Computed values

When Al6As5Sb (space group P3m1) is calculated with GFN1-xTB (tight binding), the cell volume (Z = 1) is 267.2 Å³ and the volume per atom is 22.27 Å³. We ran r2SCAN meta-GGA on Lu2(CN2)3 (space group C2/m) and found that its unit-cell volume (22 atoms) is 325.4 Å³. When Fe2Se3S (space group Pm) is calculated with r2SCAN meta-GGA, the unit cell volume is 94.32 Å³ and the number of atoms in the cell is 6. When AgAu7 (space group Fm-3m) is calculated with EAM (force field), the volume of the unit cell (Z = 4) is 540.3 Å³. We ran PET-OMat-S (machine-learned potential) on Y4Sb2S3 (space group P-6m2) and found that its volume of the conventional unit cell is 250.6 Å³ and its number of atoms in the cell is 9. When GeV7C7Sn (space group P3m1) is calculated with MACE-MPA-0 (machine-learned potential), the conventional cell volume is 198.8 Å³ and the number of atoms in the cell is 16. We ran r2SCAN+D3(BJ) on SrHI (space group P4/nmm) and found that its cell volume V is 156.4 Å³, its number of formula units Z is 2 and its volume per atom is 26.06 Å³. We ran PET-OMAD-S (machine-learned potential) on sulvanite Cu3NbSe4 and found that its cell volume V (8 atoms) is 174.4 Å³. When MgSc4Zr (space group P4/mmm) is calculated with HISS, the unit cell volume is 147.1 Å³ and the number of formula units Z is 1. When AlGaPAs (space group Pm) is calculated with DFT (PBEsol), the volume of the conventional unit cell (8 atoms) is 171.9 Å³. When HfSeTe (space group I212121) is calculated with MACE-MPA-0 (machine-learned potential), the volume of the conventional unit cell (Z = 4) is 453.7 Å³ and the volume per atom is 37.81 Å³. We ran r2SCAN+rVV10 on (NH4)2TiCl6 (space group Fm-3m) and found that its unit cell volume (Z = 4) is 926.2 Å³.